Calculated properties

NiCo2Fe (No. 216) | DFT-r2SCAN | cell volume V (Z = 4) 178.7 Å³
Co2YGe2 (No. 139) | PET-OMAD-S (machine-learned potential) | cell volume V 152.2 Å³ | number of formula units Z 2